We ran SevenNet-l3i5+D3(BJ) (machine-learned potential) on GaPO4 [I-4] and found that its unit cell volume is 176.6 Å³, its number of formula units Z is 2 and its volume per atom is 14.72 Å³.
We ran DFT-PBEsol on GaLaSe2 [Pmc21] and found that its unit cell volume is 191.6 Å³, its number of atoms in the cell is 8 and its volume per atom is 23.95 Å³.